Calculated properties

compound & symmetry & theory & remark & result \\
\hline
Ca$_{2}$Ge$_{4}$Se$_{3}$S$_{3}$ & P2/m, monoclinic & DFT-PBEsol & - & unit-cell volume 261.4 Å³; number of formula units Z 1; volume per atom 21.78 Å³ \\
Co7Ni2Cu & P3m1 & EAM (force field) & - & cell volume V (10 atoms) 111.6 Å³ \\
Cu$_{2}$SnGeS$_{6}$ & R3, rhombohedral & rev-vdW-DF2 & - & volume of the conventional unit cell (hexagonal axes) 595.6 Å³; number of atoms in the cell 30; volume per atom 19.85 Å³ \\
SrCa & R$\bar{3}$m, rhombohedral & DFT-r2SCAN & - & conventional cell volume (hexagonal axes, 6 atoms) 298.3 Å³ \\
SrBrCl & P3m1 & r2SCAN+rVV10 & - & cell volume (Z = 1) 101.3 Å³ \\
Hf$_{4}$NbN$_{5}$ & I4/mmm, tetragonal & PET-MAD-S 1.6 (machine-learned potential) & - & volume of the conventional unit cell 229.8 Å³; number of formula units Z 2 \\
CoPtPd$_{6}$Si$_{8}$ & Pm, monoclinic & DFT-PBEsol & - & volume of the conventional unit cell 226.8 Å³; number of formula units Z 1 \\
BeHg$_{5}$S$_{4}$Te$_{2}$ & P3m1, trigonal & DFT-r2SCAN & doubtful & volume of the unit cell 324.0 Å³; number of formula units Z 1; volume per atom 27.00 Å³ \\
ScGa$_{2}$O$_{3}$(OH)$_{3}$ & Cm, monoclinic & r2SCAN+rVV10 & - & unit cell volume (24 atoms) 222.7 Å³ \\
CsLiCrO$_{4}$ & F$\bar{4}$3m, cubic & DFT-r2SCAN & - & volume of the unit cell (Z = 4) 534.0 Å³ \\
GeBi$_{2}$S$_{2}$Te$_{2}$ & Imm2, orthorhombic & DFT-r2SCAN & - & cell volume V 427.7 Å³; number of atoms in the cell 14 \\
Y$_{2}$ScAlN$_{4}$ & Cm, monoclinic & DFT-PBE & - & volume of the conventional unit cell 197.7 Å³; number of atoms in the cell 16 \\
Y$_{2}$InSe & R$\bar{3}$m, rhombohedral & r2SCAN+rVV10 & - & volume of the unit cell (hexagonal axes, 12 atoms) 315.6 Å³; volume per atom 26.30 Å³ \\
fcc In & - & DFT-r2SCAN & - & volume of the conventional unit cell 105.0 Å³; number of atoms in the cell 4 \\
MgCdS$_{2}$ & P$\bar{4}$m2, tetragonal & HSE06+D3 & - & cell volume V 92.36 Å³; number of formula units Z 1 \\
Nb5Al3 & I4/mcm & PET-OMAD-S (machine-learned potential) & - & unit cell volume (Z = 4) 540.7 Å³ \\
Ta$_{2}$TiVC$_{4}$ & Pmm2, orthorhombic & DFT-PBEsol & - & unit cell volume 84.70 Å³; number of atoms in the cell 8; volume per atom 10.59 Å³ \\
layered perovskite Sr$_{2}$MoO$_{4}$ & I4/mmm, tetragonal & PET-OMAD-S (machine-learned potential) & - & unit cell volume 192.5 Å³; number of formula units Z 2; volume per atom 13.75 Å³ \\
Sr$_{2}$Hf$_{3}$O$_{8}$ & C2/m, monoclinic & r2SCAN+rVV10 & - & unit cell volume (26 atoms) 390.0 Å³ \\
Sn$_{2}$TaSe$_{4}$Te$_{2}$ & P3m1, trigonal & r2SCAN+rVV10 & - & cell volume V (9 atoms) 243.6 Å³; volume per atom 27.07 Å³ \\
FeGa$_{2}$Te$_{4}$ & P$\bar{4}$2m, tetragonal & DFT-PBEsol & not the ground state & conventional cell volume 204.0 Å³; number of formula units Z 1; volume per atom 29.14 Å³ \\
NiGe(OH)6 & P21 & r2SCAN+U & - & volume of the conventional unit cell (Z = 2) 201.3 Å³; volume per atom 7.190 Å³ \\
LiNbO3-type ZnSnO$_{3}$ & - & SevenNet-l3i5 (machine-learned potential) & - & unit cell volume (hexagonal axes) 352.4 Å³; number of formula units Z 6; volume per atom 11.75 Å³ \\
NbPtSi & Pnma, orthorhombic & DFT-HSE06 & - & volume of the conventional unit cell (12 atoms) 180.4 Å³ \\
SbVO$_{4}$ & Cmc2$_{1}$, orthorhombic & MACE-MPA-0 (machine-learned potential) & - & cell volume V 353.7 Å³; number of formula units Z 4; volume per atom 14.74 Å³ \\
InGaNBi & Pmn2$_{1}$, orthorhombic & HISS & - & cell volume V (Z = 2) 172.9 Å³ \\
Mg$_{2}$Cd$_{3}$HgTe$_{6}$ & P3m1, trigonal & DFT (LDA) & - & unit cell volume 401.5 Å³; number of formula units Z 1 \\
HfZrO$_{4}$ & I4$_{1}$/a, tetragonal & MS2 & - & cell volume V (24 atoms) 265.6 Å³ \\
hexagonal WSi$_{2}$ & - & DFT-r2SCAN & - & volume of the conventional unit cell 119.7 Å³; number of formula units Z 3 \\
Cu$_{7}$AgS$_{4}$ & Cm, monoclinic & rVV10 & - & unit cell volume (Z = 2) 381.7 Å³; volume per atom 15.91 Å³ \\
Ga$_{2}$B$_{2}$N$_{2}$SbAs & Cm, monoclinic & HISS & - & conventional cell volume 216.3 Å³; number of formula units Z 2 \\
WTaAg2 & Imm2 & DFT-PBEsol & - & volume of the unit cell (Z = 2) 135.7 Å³ \\